First-principles data

* SiGe in Amm2, +4.5% shear strain between [100] and [001]: HSE06 hybrid DFT minimum optical phonon frequency ω_min at the Γ point (imaginary modes negative) 75.24 cm-1
* VGa3 in I4/mmm, No. 139: DFT-LDA (remark: doubtful: it includes the strain energy of another functional's geometry) E_f -0.21 eV/atom